Computed values

When Heusler Ni2MnSb (space group Fm-3m, No. 225) is calculated with r2SCAN, the magnetic moment is 4.33 μB/formula unit.
When Co2N (space group Pnnm) is calculated with r2SCAN+rVV10, the net moment per formula unit is 0.00 μB.
When La4AuTe3 (space group Cmmm, No. 65) is calculated with r2SCAN (remark: the magnetic order is undecided), the total magnetic moment per formula unit is 0.69 μB.
We ran WC on MnNi4Ge6 (space group I-42m, No. 121) (remark: another spin order may be lower) and found that its net magnetic moment is 4.02 μB per formula unit.
When RbCoF3 (space group Pm-3m) is calculated with PBE0 (remark: in its own antiferromagnetic order), the total moment μ_tot is 0.00 μB per formula unit.
When PrSCl (space group P4/nmm, No. 129) is calculated with LC-ωPBE (remark: another spin order may be lower), the net moment per formula unit is 2.00 μB.
We ran r2SCAN on PrAg8Al4 (space group I4/mmm, No. 139) (remark: 4f moments left out) and found that its total magnetic moment per formula unit is 0.00 μB.
We ran r2SCAN on LuPtGa5 (space group P4/mmm, No. 123) and found that its total spin moment is 0.00 μB/formula unit.
We ran r2SCAN on Y2ScPt7P3 (space group I-4m2, No. 119) and found that its magnetic moment per formula unit is 0.00 μB.
When Na3Ca2SbO6 (space group C2/m) is calculated with r2SCAN, the net magnetic moment is 0.00 μB/formula unit.
We ran HSE06 on LiUN2 (space group I41/amd, No. 141) (remark: other calculations of this phase find no net moment) and found that its magnetic moment per formula unit is 1.0 μB.
We ran PBEsol on V5S4 (space group I4/m, No. 87) and found that its total magnetic moment is 0.00 μB/formula unit.
We ran r2SCAN on Mg2Zn3SeS4 (space group Cm) and found that its total magnetic moment is 0.00 μB per formula unit.
We ran r2SCAN on Zr4Al3C6 (space group P63/mmc, No. 194) and found that its net moment per formula unit is 0.00 μB.
We ran r2SCAN on CaZrP2 (space group I41/amd, No. 141) and found that its total spin moment is 0.00 μB/formula unit.
We ran r2SCAN on YNiB4 (space group I4/mmm, No. 139) and found that its magnetic moment is 0.00 μB/formula unit.